Calculated properties

La2ScInO6 [P21/c]
functional: SevenNet-0 (machine-learned potential)
volume of the conventional unit cell (Z = 2): 280.2 Å³

Al2Ga2AsN3 [Fmm2]
functional: PET-OMat-S (machine-learned potential)
unit cell volume (Z = 4): 437.2 Å³
volume per atom: 13.66 Å³

AgCo3Ca2 [R-3m]
functional: MACE-MPA-0 (machine-learned potential)
cell volume (hexagonal axes): 312.0 Å³
number of atoms in the cell: 18

NiPd5 [P4/mmm]
functional: MEAM (force field)
unit cell volume (6 atoms): 85.07 Å³

cooperite (PtS)
functional: DFT-r2SCAN
cell volume V (Z = 2): 74.71 Å³

InB2N3 [P63/mmc]
functional: rev-vdW-DF2
unit cell volume: 156.8 Å³
number of formula units Z: 2
volume per atom: 13.07 Å³

GaBNAs [Pmn2_1]
functional: MACE-MPA-0 (machine-learned potential)
cell volume V: 106.5 Å³
number of formula units Z: 2
volume per atom: 13.31 Å³

2H-AlP
functional: DFT-PBEsol
cell volume V (Z = 2): 81.85 Å³

Hf3ZrO8 [P2/m]
functional: MACE-MPA-0 (machine-learned potential)
cell volume V: 154.6 Å³
number of formula units Z: 1

cubic WNa2O4
functional: PET-MAD-S 1.6 (machine-learned potential)
unit cell volume (56 atoms): 745.7 Å³

Ga2Ni [Fm-3m]
functional: DFT-r2SCAN
unit-cell volume: 178.1 Å³
number of formula units Z: 4

Co2AuIn2 [P3m1]
functional: DFT-PBEsol
unit cell volume: 82.67 Å³
number of formula units Z: 1